DFT results

formula & symmetry & system & functional & film refractive index at 248 nm & k (film, λ = 248 nm) \\
\hline
SnTaS2 & P-6m2 & gap: HSE06, wavelength: 248, period: 100, width: 30, height: 120 & r2SCAN, with independent particles & 2.76 & 1.56 \\